RbPu₂SbS₈ (Cm) was studied in r2SCAN+rVV10, where its magnetic moment per atom equals 0.67 μ_B/atom.
Within r2SCAN meta-GGA, Sc₂Ni₃Si (R-3m) is found to have a N(EF) of 0.48 per eV per atom.
BaPd₃Ga₂ (P6/mmm) was studied in r2SCAN meta-GGA, where its CIELAB lightness L* equals 82, its CIE a* equals -1, its yellowness (b*) equals 14 and its chroma in the CIE L*a*b* colour space equals 14.
V₁₂CoSi₃ (Pmmm) was studied in r2SCAN meta-GGA, where its N(EF) equals 0.92 per eV per atom.
hexagonal MoC (10-10) on a cubic PbS (100) substrate was studied in r2SCAN+rVV10 (remark: this method failed a lab check: work of separation), where its work of separation equals 1.18 J m⁻².
YPtAs (P63/mmc) was studied in HSE06 hybrid DFT, where its calculated E_gap with SO coupling equals 0.00 eV.
Ir₃Te₂Se₆ (R-3) was studied in r2SCAN meta-GGA, where its ΔHf equals -0.30 eV/atom.
ScHfCo₂ (P4/mmm) was studied in r2SCAN meta-GGA, where its volume-specific absorption cross-section σ_abs/V of a small sphere in H₂O (400–700 nm) equals 10 μm²/μm³ and its volume-specific absorption cross-section σ_abs/V of a small sphere in H₂O (700–1350 nm) equals 8.2 μm²/μm³.